DFT results

CaYB$_2$O$_6$ [R-3, No. 148] by SevenNet-0 (machine-learned potential) -> lowest optical phonon at the zone centre (negative if imaginary) 117.3 cm⁻¹
Pb$_2$Pa$_2$Se$_7$ [Imm2, No. 44] by r2SCAN+rVV10 -> mean Bader basin volume (Pb) 24.8 Å³, mean Bader basin volume (Pa) 19.8 Å³, mean Bader basin volume (Se) 27.8 Å³
La$_2$RhPdAu [P2$_1$/m, No. 11] by r2SCAN meta-GGA -> states at the Fermi level per eV per atom of its element (La 5d) 0.89, states at the Fermi level per eV per atom of its element (La 4f) 0.085, states at the Fermi level per eV per atom of its element (Rh 4d) 0.34, states at the Fermi level per eV per atom of its element (Pd 4d) 0.19, states at the Fermi level per eV per atom of its element (Au 5d) 0.061
Hf2VS6 [R-3], +3% biaxial strain in the (0001) plane by PBEsol+DMFT -> largest lasting moment of a d shell in the paramagnet 1.148 μB, largest instantaneous moment of a d shell 1.930 μB, mass enhancement of the quasiparticles 2.130
Mn3FeN4 [I-42m] by r2SCAN meta-GGA -> volume 11.0 Å³ per atom
YMgPd$_5$Si$_2$ [P4/mmm, No. 123] by r2SCAN meta-GGA -> reflectance (450 nm) 58 %, reflectance (550 nm) 62 %, reflectance (633 nm) 61 %, reflectance (650 nm) 62 %
AgAuS$_2$ [P2$_1$/c, No. 14] by r2SCAN meta-GGA -> field gradient Vzz (Ag) -17.5 ×10²¹ V/m², field gradient's asymmetry (Ag) 0.28
CsGdMnS$_3$ [Cmcm, No. 63] by r2SCAN+rVV10 -> energy above hull 0.0 meV/atom, cohesive energy 4.77 eV/atom, density 4.41 g/cm³
Ca2CdSeO6 [R-3] by r2SCAN+D3(BJ) -> electron effective mass 0.48 electron masses
W$_2$Mo$_2$Se$_5$Te$_3$ [P3m1, No. 156] by mTASK -> calculated band gap 0.52 eV
FrNa$_2$NbSe$_4$ [I-42m, No. 121] by r2SCAN+rVV10 shifted to the HSE06 gap -> calculated onset above band gap 0.01 eV, onset of direct absorption at 10 per μm 2.92 eV, direct absorption at 589 nm 0.00 per μm, efficiency of an ideal solar cell 0.5 μm thick by direct absorption 11.1 %
Cu$_2$CdSnTeSe$_3$ [Cm, No. 8], n-type carriers by r2SCAN with spin–orbit coupling (remark: The undoped crystal's own electrons and holes change the coefficient by 10 μV/K or more up to 10¹⁸ per cm³ at 300 K, up to 10¹⁹ at 600 K and up to 10¹⁹ at 900 K, and the second set's often at heavier doping and lower temperature too. Those values hang on the gap, and on giving electrons and holes the same relaxation time. r2SCAN usually makes a gap too narrow. HSE06 gives these bands a gap of 0.53 eV) -> highest power factor over relaxation time (with a coefficient of at least 100 microvolt per K, 600 K) 7.4 ×10¹⁰ W/(m K² s), highest power factor over relaxation time (with a coefficient of at least 100 microvolt per K, 900 K) 17 ×10¹⁰ W/(m K² s)